Calculated properties

According to r2SCAN+rVV10, monoclinic SnSrSe2 (P21/c) has a conventional cell volume of 469.0 Å³ and a number of atoms in the cell of 16.
At the r2SCAN+rVV10 level, orthorhombic VBiCa2O6 (Cmc21) shows a conventional cell volume (40 atoms) of 577.6 Å³.